{"formula": "MoV2Te6", "sg": "C2/m, no. 12", "xc": "HSE06+D3(BJ)", "volume [Å3/atom]": 23}
{"formula": "Si7C", "sg": "Pmm2, no. 25", "case": "-2.4% uniaxial strain parallel to [100]", "xc": "PBEsol", "volume [Å3/atom]": 17}